Simulation summary

When ZrSc2Y2P3 in P1 is calculated with r²SCAN+rVV10, the cell volume is 3614 Å³ and the number of formula units Z is 20.
We ran DFT-r2SCAN on Nb2LaCsO7 in Pmc2_1 and found that its volume of the unit cell (Z = 2) is 343.9 Å³ and its volume per atom is 15.63 Å³.